Calculated properties

formula; symmetry; system; method; remark; result
tetragonal ZnAl₂Se₄; I4̄; Al vacancy (V_Al), site 2b at 0 0 0.5; r²SCAN with HSE06 band edges; -; emission FWHM at 300 K for electron capture in charge state -2 0.34 eV
triclinic Bi₃TaO₇; P1̄; substitutional W impurity at the Ta site (W_Ta), site 1b at 0 0 0.5; r²SCAN with HSE06 band edges; further charges may be stable; free-to-bound emission linewidth at 300 K (hole capture in charge state 0) 0.61 eV
bixbyite In₂O₃; -; substitutional Ce impurity at the In site (Ce_In), site 24d at 0.28 0 0.25; r²SCAN with HSE06 band edges; further charges may be stable; free-to-bound emission linewidth at 300 K (hole capture in charge state 0) 0.52 eV
orthorhombic MgCoBO₄; Pnma; Co interstitial (Coᵢ); r²SCAN with HSE06 band edges; -; free-to-bound emission linewidth at 300 K (hole capture in charge state +1) 0.49 eV
InAlN2; Pmc21; N on In's site; r²SCAN with HSE06 band edges; -; emission FWHM at 300 K for electron capture in charge state +1 0.50 eV
monoclinic WO(P₂O₇); C2/m; Li interstitial defect (Liᵢ); r²SCAN+rVV10 with HSE06 band edges; further charges may be stable; free-to-bound emission linewidth at 300 K (hole capture in charge state 0) 0.74 eV
orthorhombic K₂GeAs₂; Ibam; substitutional Ni impurity at the Ge site (Ni_Ge); r²SCAN+rVV10 with HSE06 band edges; -; free-to-bound emission linewidth at 300 K (hole capture in charge state -1) 0.29 eV
monoclinic NaVO₂F₂; P2₁; substitutional Cl impurity at the O site (Cl_O), site 2a at 0.22 0.04 0.56; r²SCAN with HSE06 band edges; further charges may be stable; free-to-bound emission linewidth at 300 K (hole capture in charge state 0) 0.63 eV
zinc-blende ZnSe; F4̄3m; substitutional Hf impurity at the Zn site (Hf_Zn); DD-RSH-CAM; -; free-to-bound emission linewidth at 300 K (hole capture in charge state +1) 0.32 eV
cubic Ca₃Al₂Si₃O₁₂; Ia3̄d; substitutional N impurity at the O site (N_O); r²SCAN with HSE06 band edges; -; emission FWHM at 300 K for electron capture in charge state 0 0.80 eV
Li8Nb2O9; P-1; N on O's site, site 2i at 0.1 0.38 0.66; r²SCAN with HSE06 band edges; further charges may be stable; emission FWHM at 300 K for electron capture in charge state 0 0.75 eV
B-Ta2O5; C2/c; Y on Ta's site; HSE06; further charges may be stable; emission FWHM at 300 K for electron capture in charge state -1 0.79 eV